Computed values

r²SCAN predicts that NiCu2Al3 (space group P4/mmm) has a volume of the unit cell (6 atoms) of 74.76 Å³ and a volume per atom of 12.46 Å³. PET-OMAD-S (machine-learned potential) gives SrZn2GeSi (space group Fmm2) a volume of the unit cell of 381.9 Å³ and a number of atoms in the cell of 20. PET-OMat-S (machine-learned potential) predicts that InAl2GaN3As (space group Pm) has a volume of the unit cell of 117.2 Å³, a number of atoms in the cell of 8 and a volume per atom of 14.65 Å³. r²SCAN predicts that Ca4S3Se (space group Pm-3m) has a volume of the unit cell of 191.8 Å³ and a number of formula units Z of 1. r²SCAN predicts that BaCa6O(AsO4)4 (space group R-3m) has a volume of the unit cell (hexagonal axes, Z = 3) of 1181 Å³. r²SCAN gives Ca2Ni4GaGe3 (space group P-4m2) a volume of the unit cell of 161.3 Å³, a number of formula units Z of 1 and a volume per atom of 16.13 Å³. r²SCAN predicts that Mg2TiSiN4 (space group Pm) has a volume of the unit cell (Z = 1) of 91.69 Å³. r²SCAN gives Zr8Ir3Rh3Co2 (space group Cm) a volume of the unit cell of 567.2 Å³, a number of formula units Z of 2 and a volume per atom of 17.73 Å³. PBE+D3(BJ) predicts that InGa2B2P5 (space group I-4m2) has a volume of the unit cell of 345.5 Å³, a number of formula units Z of 2 and a volume per atom of 17.27 Å³. GGA-PBEsol predicts that Re (space group P63/mmc) has a volume of the unit cell (4 atoms) of 58.20 Å³. r²SCAN predicts that HfZrCu6 (space group R-3) has a volume of the unit cell (hexagonal axes) of 339.8 Å³ and a number of formula units Z of 3. r²SCAN gives PdSe (space group R3m) a volume of the unit cell (hexagonal axes) of 346.0 Å³ and a number of formula units Z of 9. MACE-MPA-0 (machine-learned potential) gives ZrAuIn (space group F-43m) a volume of the unit cell of 278.6 Å³ and a number of formula units Z of 4. HSE06+D3 gives KAlTe2 (space group I-42d) a volume of the unit cell of 531.0 Å³ and a number of formula units Z of 4. GGA-PBEsol gives CrTi2VC4 (space group C2/m) a volume of the unit cell of 145.7 Å³, a number of formula units Z of 2 and a volume per atom of 9.106 Å³. GGA-PBEsol predicts that Cd4ZnTe5 (space group Cm) has a volume of the unit cell of 656.2 Å³, a number of formula units Z of 2 and a volume per atom of 32.81 Å³. r2SCAN+rVV10 predicts that NiAuTe (space group Pnma) has a volume of the unit cell of 220.7 Å³ and a number of formula units Z of 4. PET-OMat-S (machine-learned potential) predicts that In3P2Bi (space group I-4m2) has a volume of the unit cell (Z = 2) of 367.2 Å³ and a volume per atom of 30.60 Å³. SevenNet-0+D3(BJ) (machine-learned potential) predicts that BaSrCuAsO (space group Cm) has a volume of the unit cell (40 atoms) of 892.9 Å³. PBE0-1/3 gives Ba2InRh3O8 (space group R3m) a volume of the unit cell (hexagonal axes, 42 atoms) of 623.9 Å³. MACE-MPA-0 (machine-learned potential) gives PbTa2O6 (space group R3) a volume of the unit cell (hexagonal axes, 81 atoms) of 1137 Å³ and a volume per atom of 14.04 Å³. SevenNet-0 (machine-learned potential) gives Ta4Nb4Pb (space group Imm2) a volume of the unit cell of 338.2 Å³ and a number of formula units Z of 2. r²SCAN gives Hf3Zr4TaN8 (space group R-3m) a volume of the unit cell (hexagonal axes) of 561.1 Å³ and a number of formula units Z of 3. DFT-LDA predicts that L12 LaTl3 has a volume of the unit cell (Z = 1) of 105.8 Å³. DFT-LDA predicts that MoTe2 (space group P21/m) has a volume of the unit cell (Z = 4) of 297.5 Å³. GGA-PBEsol predicts that ErTi2Ga4 (space group I4/mmm) has a volume of the unit cell (Z = 2) of 239.3 Å³. r2SCAN+rVV10 gives ScAlZrSe5 (space group Pm) a volume of the unit cell of 2026 Å³, a number of atoms in the cell of 80 and a volume per atom of 25.32 Å³. PET-OMat-S (machine-learned potential) predicts that TaNbSi2 (space group R-3m) has a volume of the unit cell (hexagonal axes) of 206.5 Å³, a number of formula units Z of 3 and a volume per atom of 17.21 Å³. GGA-PBE gives WNbC (space group R3m) a volume of the unit cell (hexagonal axes) of 120.5 Å³, a number of formula units Z of 3 and a volume per atom of 13.39 Å³. DFT-LDA gives RbF (space group Fm-3m) a volume of the unit cell (Z = 4) of 163.0 Å³. r²SCAN gives Sn3Si6C (space group Imm2) a volume of the unit cell of 435.6 Å³ and a number of atoms in the cell of 20. MS1 predicts that Be2Ag4SiGeTe8 (space group Amm2) has a volume of the unit cell of 900.0 Å³, a number of formula units Z of 2 and a volume per atom of 28.12 Å³.